DFT results

rhombohedral GeTe(11-20)/cubic CrN(100) junction; r2SCAN+rVV10; work of separation W_sep 0.877 J/m2; minimum atom–atom distance between film and substrate 2.61 Å; dipole potential step across the interface 0.403 eV
Ga7N3As3Sb [Imm2], +2% uniaxial strain along [100]; DFT (r2SCAN); uniaxial stress σ (positive in tension) 1.350 GPa
L21 AlFeCo2, uniaxially strained by -3.6% along [001]; DFT (PBEsol) (remark: without LO-TO splitting); highest-frequency Γ mode without LO–TO splitting 375 cm-1
Hf2Se3S [Pmn21]; r2SCAN+rVV10; m_dh* 0.65 m_0; hole effective density of states (Nv) at 300 K 1.3e+19 cm^-3; energy separation between the two highest valence bands 0.00 eV
IrAg2BaF8 [P2/m, no. 10]; DFT (r2SCAN); net magnetic moment μ 0.00 μ_B/atom
cubic LiCl(100)/tetragonal ZrO2(001) junction; r2SCAN+rVV10; work of separation W_sep 1.10 J/m2; minimum atom–atom distance between film and substrate 1.89 Å; dipole potential step across the interface -0.818 eV
Ru6TiScB [P4/nmm, no. 129]; DFT (r2SCAN); reflectivity at 589 nm 59.63 %; extinction coefficient κ (λ = 589 nm) 3.779; RI at 193 nm 1.184; extinction coefficient κ (λ = 193 nm) 2.382
GaZn3Au4Ba2 [P-4m2, no. 115], +4.5% isotropic strain within the (001) plane; DFT (r2SCAN); relative change in the (001) interplanar spacing -5.000 %
tungsten aluminium boride MAB phase; DFT (r2SCAN); pressure shift rate of the highest-frequency vibrational mode 3.9 cm-1/GPa; Grüneisen parameter of the highest-frequency mode 1.26; minimum mode Grüneisen parameter γ_min (ω ≥ 50 cm-1) 1.22; bulk modulus of elasticity 243 GPa
Ge5Si11 [Cm], C on Ge's site, site 2a at 0.53 0 0.61, in the growth that favours it most; r2SCAN with HSE06 band edges; defect formation energy of the 0 charge state for E_F at the valence band edge 2.25 eV
Ca3SnN [Pm-3m]; DFT (r2SCAN); optical reflectivity R at 450 nm 25 %; optical reflectivity R at 550 nm 19 %; optical reflectivity R at 633 nm 8 %; optical reflectivity R at 650 nm 8 %
ScHf2IrGe2 [Cmcm]; DFT (r2SCAN); mean atomic volume 18.6 Å³/atom
Ga4Ru2CoY [R-3m, no. 166]; DFT (r2SCAN); net magnetic moment μ 0.00 μ_B/atom
AlCoZr [P-62m, no. 189]; DFT (r2SCAN); optical reflectivity R at 450 nm 54 %; optical reflectivity R at 550 nm 59 %; optical reflectivity R at 633 nm 59 %; optical reflectivity R at 650 nm 59 %
PbAl5Ra5 [P-6m2, no. 187]; DFT (r2SCAN); mean atomic volume 36.4 Å³/atom
ZrInF7 [P21/c, no. 14]; DFT (r2SCAN); bulk modulus B 55 GPa
SnHf3O8 [P1, no. 1]; r2SCAN+rVV10; mean atomic volume 11.6 Å³/atom
InAl3Ga3P4Sb3 [Cm], +3% biaxial strain in the (001) plane, other dimensions held; hybrid DFT (HSE06); theoretical VBM–CBM gap 0.90 eV
Ca3AgSi3 [C2/m]; DFT (r2SCAN); shear modulus μ 42.8 GPa; modulus of elasticity in tension 103 GPa; transverse contraction ratio 0.20; density 3.28 g/cm³; modulus of hydrostatic compression 57.7 GPa; A_U 0.13
CuNa2H3 [Cmce, no. 64], Zn-on-Cu substitution (ZnCu), chemical potentials set by the host's decomposition products; r2SCAN with HSE06 band edges; defect formation energy of the +1 charge state for E_F at the valence band edge -1.00 eV; defect formation energy of the -1 charge state for E_F at the valence band edge 4.03 eV
Mo3W5 [Pmm2, no. 25], neutral vacancy on the Mo sublattice (VMo) (next to 2 Mo and 6 W), supercell of 32 atoms, under tungsten-rich conditions; DFT (r2SCAN); defect formation enthalpy ΔH_f 3.63 eV
Mn2ZnGeO6 [R3, no. 146]; r2SCAN+U; bulk-to-shear modulus ratio 2.64; longitudinal speed of sound 6.92 km/s; S-wave velocity V_S 3.47 km/s; mean acoustic wave velocity 3.89 km/s; Debye temperature T_D 535 K; lower limit of lattice thermal conductivity 1.6 W/(m·K)
MgAgAs-type PtTiGe, uniaxially strained by -1% along [001]; DFT (r2SCAN) (remark: without LO-TO splitting); highest-frequency Γ mode without LO–TO splitting 254 cm-1
ZrY2O5 [Pnma, no. 62], hole carriers; HSE06+SOC; maximum PF/τ at 300 K 9.7 ×10¹⁰ W/(m K² s); maximum PF/τ at 600 K 24 ×10¹⁰ W/(m K² s); maximum PF/τ at 900 K 30 ×10¹⁰ W/(m K² s)